With r2SCAN meta-GGA, we obtain for ordered inverse spinel TiZn2O4 a peak electromechanical coupling k² of the shear thickness mode of 0.0 %, a largest effective e31 of a substrate-clamped film of 0.03 C m⁻² and a maximum harvesting FOM (e31,f)²/(ε_0ε_r) of 0 GPa.
With r2SCAN meta-GGA, we obtain for RbClO3 (R3m, No. 160) a peak electromechanical coupling k² of the shear thickness mode of 6.7 %, a largest effective e31 of a substrate-clamped film of 0.17 C m⁻² and a maximum harvesting FOM (e31,f)²/(ε_0ε_r) of 0.55 GPa.
Calculations on Cr8Fe3MgO16 (P-4m2, No. 115) with r2SCAN+U and HSE06 yield a peak electromechanical coupling k² of the shear thickness mode of 0.1 %, a largest effective e31 of a substrate-clamped film of 0.14 C m⁻² and a maximum harvesting FOM (e31,f)²/(ε_0ε_r) of 0.17 GPa.
Calculations on GeO2 (I-4m2) with r2SCAN meta-GGA yield a peak electromechanical coupling k² of the shear thickness mode of 4.9 %, a largest effective e31 of a substrate-clamped film of 0.22 C m⁻² and a maximum harvesting FOM (e31,f)²/(ε_0ε_r) of 1.2 GPa.